compound	symmetry	theory	result
cubic perovskite TiCaO3	-	revTPSS	unit cell volume (Z = 1) 58.32 Å³
AgPb	P4/mmm	PBE	cell volume 48.98 Å³; number of formula units Z 1
monoclinic Bi2PoTeS	P21/m, #11	r2SCAN+D4	volume of the conventional unit cell 327.4 Å³; number of atoms in the cell 10; volume per atom 32.74 Å³
monoclinic In3Cd2ZnTi	C2/m, #12	PBEsol	unit cell volume 299.5 Å³; number of formula units Z 2
AlSiP	R3m	r²SCAN	unit cell volume (hexagonal axes, Z = 6) 368.3 Å³
tetragonal CuPt2Ti	I4/mmm, #139	r²SCAN	volume of the unit cell (8 atoms) 113.9 Å³; volume per atom 14.23 Å³
rhombohedral TlRb3Br6	R-3c, #167	r2SCAN+rVV10	volume of the unit cell (hexagonal axes) 2078 Å³; number of formula units Z 6
rhombohedral PbSn2Ir3	R32, #155	HSE12	unit-cell volume (hexagonal axes) 705.1 Å³; number of atoms in the cell 36
triclinic Be2Br3Cl	P1, #1	HSE06+D3	volume of the conventional unit cell 164.8 Å³; number of formula units Z 1
orthorhombic ErAsSe	Pnma, #62	vdW-DF3-opt2	conventional cell volume 257.4 Å³; number of formula units Z 4
YSc3Zn2	Pmc21	r²SCAN	cell volume 263.3 Å³; number of formula units Z 2
monoclinic GaCo2Y2	C2/c, #15	r²SCAN	volume of the conventional unit cell 369.4 Å³; number of atoms in the cell 20